According to DFT-r2SCAN, Mg2HgZnS4 (I-42m) has an electrons per atom (filled shells, Hg 5d) of 10, a band centre from the valence band top (filled shells, Hg 5d) of -5.83 eV, an electrons per atom (filled shells, Zn 3d) of 10, a band centre from the valence band top (filled shells, Zn 3d) of -5.68 eV, an electrons per atom (filled shells, S 3p) of 5.3 and a band centre from the valence band top (filled shells, S 3p) of -1.89 eV.
At the DFT-r2SCAN level, V$_4$AlSn (Cmmm) shows an electrons per atom (filled shells, V 3d) of 4.0, a band centre from the Fermi level (filled shells, V 3d) of -1.27 eV, an electrons per atom (filled shells, Al 3p) of 2.4, a band centre from the Fermi level (filled shells, Al 3p) of -2.81 eV, an electrons per atom (filled shells, Sn 5s) of 1.3 and a band centre from the Fermi level (filled shells, Sn 5s) of -8.29 eV.